Simulation summary

When tetragonal F2 In1 O1 W1 in P4/mmm is calculated with r2SCAN+U, the magnetic moment is 0.00 μB per atom.
We ran HSE06 on monoclinic Co1 Fe1 Pt2(010) in Cm (4.0 Å thick) and found that its magnetic moment is 1.68 μB per atom.